Computed values

compound & symmetry & method & result \\
\hline
La2SiP4 & P21/m & DFT (r2SCAN) & unscreened free-carrier plasma energy ħω_p 3.42 eV; minimum unscreened plasma energy over polarizations 0.26 eV; lowest bulk plasmon energy 15.29 eV; percentage of solar radiation absorbed by an opaque slab 59 %; VLT (10 nm film) 48 %; hyperbolic window width 1.21 eV \\
BiYSr & I4/mmm, No. 139 & r2SCAN+rVV10 & unscreened free-carrier plasma energy ħω_p 2.43 eV; minimum unscreened plasma energy over polarizations 1.04 eV; lowest bulk plasmon energy 12.12 eV; percentage of solar radiation absorbed by an opaque slab 65 %; VLT (10 nm film) 43 %; hyperbolic window width 0.27 eV \\
AlTiRu2 & P4/mmm, No. 123 & DFT (r2SCAN) & unscreened free-carrier plasma energy ħω_p 5.14 eV; minimum unscreened plasma energy over polarizations 4.55 eV; lowest bulk plasmon energy 19.10 eV; percentage of solar radiation absorbed by an opaque slab 47 %; VLT (10 nm film) 18 %; hyperbolic window width 0.00 eV \\
Al7Au4Sr3 & C2/m, No. 12 & DFT (r2SCAN) & unscreened free-carrier plasma energy ħω_p 3.72 eV; minimum unscreened plasma energy over polarizations 2.41 eV; lowest bulk plasmon energy 13.14 eV; plasmonic quality factor −ε_1/ε_2 at 633 nm 0.43; percentage of solar radiation absorbed by an opaque slab 33 %; VLT (10 nm film) 23 % \\
W2Ta & P-3m1, No. 164 & DFT (r2SCAN) & unscreened free-carrier plasma energy ħω_p 7.12 eV; plasmonic quality factor −ε_1/ε_2 at 633 nm 0.11; percentage of solar radiation absorbed by an opaque slab 36 %; VLT (10 nm film) 21 %; hyperbolic window width 0.00 eV; mean interband ε″ (800–2500 nm) 31 \\
Ga3In4AuBa2 & P-4m2, No. 115 & DFT (r2SCAN) & unscreened free-carrier plasma energy ħω_p 4.32 eV; minimum unscreened plasma energy over polarizations 2.96 eV; lowest bulk plasmon energy 10.93 eV; plasmonic quality factor −ε_1/ε_2 at 633 nm 0.20; percentage of solar radiation absorbed by an opaque slab 38 %; VLT (10 nm film) 21 % \\
BiAg5Y6 & Immm, No. 71 & DFT (r2SCAN) & unscreened free-carrier plasma energy ħω_p 2.65 eV; minimum unscreened plasma energy over polarizations 2.48 eV; lowest bulk plasmon energy 11.29 eV; plasmonic quality factor −ε_1/ε_2 at 633 nm 0.15; percentage of solar radiation absorbed by an opaque slab 47 %; VLT (10 nm film) 37 % \\
NpOsPN & P4/nmm & DFT (r2SCAN) & unscreened free-carrier plasma energy ħω_p 2.70 eV; minimum unscreened plasma energy over polarizations 1.71 eV; lowest bulk plasmon energy 19.23 eV; percentage of solar radiation absorbed by an opaque slab 55 %; VLT (10 nm film) 36 %; hyperbolic window width 0.00 eV \\
AuCuBaP & P4/nmm, No. 129 & DFT (r2SCAN) & unscreened free-carrier plasma energy ħω_p 4.18 eV; minimum unscreened plasma energy over polarizations 0.88 eV; lowest bulk plasmon energy 10.77 eV; percentage of solar radiation absorbed by an opaque slab 52 %; VLT (10 nm film) 51 %; hyperbolic window width 0.72 eV \\